Computed values

Task: estimate the r²SCAN result for the strontium calcium nitride SrCa₃N₆ (space group C2/m, No. 12).
Answer: volume of the conventional unit cell 628.0 Å³ and number of formula units Z 4

Q: What does r2SCAN+rVV10 give for Cs₂C₁₄As₃ (space group P1̄, No. 2)?
A: The unit cell volume (76 atoms) is 1525 Å³.